First-principles data

| crystal | symmetry | theory | remark | alloy formation enthalpy from the I-4 parent compounds MgCdSi<sub>2</sub>P<sub>4</sub> and MgCdSi<sub>2</sub>Sb<sub>4</sub> [meV per atom] |
|---|---|---|---|---|
| MgCdSi2SbP3 | P1 | DFT-HSE06 | doubtful: it includes the strain energy of another functional's geometry | 34.63 |